1. Y2Co2In in Immm, orthorhombic, keeping the Y2Ir2In lattice: PBEsol+DMFT electronic specific-heat coefficient γ 19.495 mJ/(mol K²)
2. Ba5Mg2In in Pbam, orthorhombic: r²SCAN ΔE_hull 50 meV/atom, crystal binding energy relative to isolated atoms 2.16 eV per atom, DOS at EF 0.63 per eV per atom, γ_bare 11.84 mJ/(mol K²), mass density 3.83 g/cm3
3. BaNiSn in P21/c: r²SCAN ΔE_hull 65 meV/atom, crystal binding energy relative to isolated atoms 3.82 eV per atom, DOS at EF 0.32 per eV per atom, γ_bare 2.28 mJ/(mol K²), mass density 6.32 g/cm3, E_form (SOC) -0.501 eV per atom
4. SrAlGe in P-6m2: r²SCAN ΔE_hull 0.0 meV/atom, crystal binding energy relative to isolated atoms 3.65 eV per atom, DOS at EF 0.39 per eV per atom, γ_bare 2.79 mJ/(mol K²), mass density 4.07 g/cm3
5. Mg3RhIn4 in I4/mmm, tetragonal: r²SCAN ΔE_hull 97 meV/atom, crystal binding energy relative to isolated atoms 2.71 eV per atom, DOS at EF 0.37 per eV per atom, γ_bare 6.96 mJ/(mol K²), mass density 6.48 g/cm3
6. LaTiSi3 in P63/mmc, hexagonal: PBEsol+DMFT electronic specific-heat coefficient γ 3.050 mJ/(mol K²)
7. FeAlTiO5 in Cmc21: r²SCAN+U, quasi-harmonic to first order, at constant pressure, with the electrons' part, if any isobaric heat capacity Cp at 300 K from r2SCAN with a Hubbard U correction 144.8 J/(mol K)
8. Rb2Cr2TiTe6 in C2/m, monoclinic: r²SCAN+rVV10 ΔE_hull 18 meV/atom, crystal binding energy relative to isolated atoms 3.44 eV per atom, DOS at EF 0.07 per eV per atom, γ_bare 1.9 mJ/(mol K²), mass density 5.07 g/cm3, E_form (SOC) -0.795 eV per atom
9. LaCoSn3 in I4mm, tetragonal: r²SCAN ΔE_hull 16 meV/atom, crystal binding energy relative to isolated atoms 4.12 eV per atom, DOS at EF 0.40 per eV per atom, γ_bare 4.75 mJ/(mol K²), mass density 7.75 g/cm3, E_form (SOC) -0.434 eV per atom
10. Ta5Se2 in I4/mmm: r²SCAN+rVV10 ΔE_hull 0.0 meV/atom, crystal binding energy relative to isolated atoms 7.19 eV per atom, DOS at EF 0.59 per eV per atom, γ_bare 9.80 mJ/(mol K²), mass density 13.42 g/cm3, E_form (SOC) -0.468 eV per atom
11. La2IrGe in P21/m, monoclinic: r²SCAN ΔE_hull 61 meV/atom, crystal binding energy relative to isolated atoms 5.57 eV per atom, DOS at EF 0.80 per eV per atom, γ_bare 7.48 mJ/(mol K²), mass density 8.69 g/cm3, E_form (SOC) -0.842 eV per atom
12. BaPdV2O8 in P-3, trigonal: r²SCAN vib. entropy (50 K) 23 J/(mol K), vib. entropy (100 K) 71 J/(mol K), vib. entropy (200 K) 167 J/(mol K), vib. entropy (298 K) 246 J/(mol K), vib. entropy (600 K) 419 J/(mol K), vib. entropy (1000 K) 563 J/(mol K)
13. Sc4AsTe2S in P2/m: r²SCAN ΔE_hull 50 meV/atom, crystal binding energy relative to isolated atoms 4.91 eV per atom, DOS at EF 0.47 per eV per atom, γ_bare 8.88 mJ/(mol K²), mass density 5.08 g/cm3, E_form (SOC) -1.598 eV per atom
14. LaY3S4 in Pm-3m, cubic: r²SCAN ΔE_hull 47 meV/atom, crystal binding energy relative to isolated atoms 5.78 eV per atom, DOS at EF 0.49 per eV per atom, γ_bare 9.28 mJ/(mol K²), mass density 4.97 g/cm3
15. Mo2PtAg in Pmm2, orthorhombic: PBEsol+DMFT electronic specific-heat coefficient γ 6.556 mJ/(mol K²)
16. Li2Au5Cd in I4/mmm, tetragonal: r²SCAN ΔE_hull 16 meV/atom, crystal binding energy relative to isolated atoms 3.04 eV per atom, DOS at EF 0.29 per eV per atom, γ_bare 5.44 mJ/(mol K²), mass density 13.8 g/cm3, E_form (SOC) -0.374 eV per atom